[HSE06 hybrid DFT] K2ThCl4IBr in Cm: cell volume V (18 atoms) = 685.0 Å³
[HSE06 hybrid DFT] TaPd2In in P4/mmm: cell volume V (Z = 1) = 69.30 Å³
[PET-OMat-S (machine-learned potential)] ZrTiCoGe in Pmc21: cell volume V (8 atoms) = 131.6 Å³
[DFT-LDA] wurtzite InP in P63mc: cell volume V (4 atoms) = 99.55 Å³
[HSE06 hybrid DFT] Co2Pt in P-3m1 (remark: doubtful: the run may have ended in a false, metastable or unconverged electronic or spin state): cell volume V (3 atoms) = 39.93 Å³
[B3LYP] ScAu2 in I4/mmm: cell volume V = 115.4 Å³, number of atoms in the cell = 6
[N12] CuAu in Pmma: cell volume V = 58.03 Å³, number of atoms in the cell = 4
[DFT (PBE)] Ga2AlAsSb2 in P3m1: cell volume V = 168.2 Å³, number of formula units Z = 1, volume per atom = 28.04 Å³
[r²SCAN+rVV10] LiGeTaO5 in P21/c: cell volume V (32 atoms) = 404.8 Å³
[r2SCAN meta-GGA] CoNiMn2 in P-6m2 (remark: doubtful: the run may have ended in a false, metastable or unconverged electronic or spin state): cell volume V = 81.77 Å³, number of atoms in the cell = 8, volume per atom = 10.22 Å³
[r²SCAN+rVV10] RbTlGa2Te3 in C2/m: cell volume V = 952.3 Å³, number of atoms in the cell = 28
[PET-MAD-S 1.6 (machine-learned potential)] W3MoRh2 in Fmm2: cell volume V = 378.3 Å³, number of formula units Z = 4, volume per atom = 15.76 Å³
[HSEsol] cubic perovskite BaMoO3 in Pm-3m: cell volume V (Z = 1) = 63.26 Å³
[r²SCAN+D4] CuSbS4 in C2/c: cell volume V = 615.8 Å³, number of atoms in the cell = 24, volume per atom = 25.66 Å³
[r2SCAN meta-GGA] Au3Tl2In in P63/mmc: cell volume V (12 atoms) = 269.2 Å³
[DFT (PBEsol)] Al2AsSb in P3m1: cell volume V = 104.1 Å³, number of atoms in the cell = 4
[PET-OMat-S (machine-learned potential)] In4P2AsSb in I-42m: cell volume V (32 atoms) = 947.3 Å³
[PET-OMAD-S (machine-learned potential)] Sn3SiO8 in Immm: cell volume V = 265.2 Å³, number of formula units Z = 2
[r2SCAN meta-GGA] Ni3Ir in C2/m: cell volume V (8 atoms) = 93.20 Å³, volume per atom = 11.65 Å³
[SCAN] ZnCr2Se4 in Fd-3m: cell volume V (Z = 8) = 1160 Å³
[PET-MAD-S 1.6 (machine-learned potential)] Hf2Ti3N5 in C2/m: cell volume V = 209.4 Å³, number of formula units Z = 2, volume per atom = 10.47 Å³
[r²SCAN+rVV10] Ca2AgPI2 in P63/mmc: cell volume V (Z = 2) = 357.2 Å³
[r2SCAN meta-GGA] zinc-blende CdTe in F-43m: cell volume V (Z = 4) = 282.0 Å³
[DFT (PBEsol)] Mg3Cd3Zn6Se11S in P31m: cell volume V (Z = 1) = 586.6 Å³
[r²SCAN+U] SrMn2F6 in C2/m: cell volume V = 284.8 Å³, number of atoms in the cell = 18
[r2SCAN meta-GGA] BaSrRh2Co2Sn4 in Imma: cell volume V = 868.9 Å³, number of formula units Z = 4
[optB88-vdW] Rb2AgRhH6 in P-3m1: cell volume V (Z = 1) = 163.3 Å³
[DFT (PBEsol)] pyrite-type RuS2 in Pa-3: cell volume V = 173.8 Å³, number of atoms in the cell = 12
[DFT (PBE)] La2AgAl in Fm-3m: cell volume V = 452.8 Å³, number of formula units Z = 4, volume per atom = 28.30 Å³
[r2SCAN meta-GGA] Cs4GaI5 in I4: cell volume V (20 atoms) = 1098 Å³, volume per atom = 54.90 Å³
[DFT (PBE)] GeSb7 in R3m: cell volume V (hexagonal axes) = 738.5 Å³, number of formula units Z = 3
[r²SCAN+rVV10] wolframite-type ZnWO4: cell volume V = 130.1 Å³, number of atoms in the cell = 12